CePdSn [#216] by r2SCAN => unit cell volume (Z = 4) 299.3 Å³
Cs$_4$Ca$_4$AsPSb$_2$ [#5] by PBEsol => unit cell volume 925.5 Å³, number of atoms in the cell 24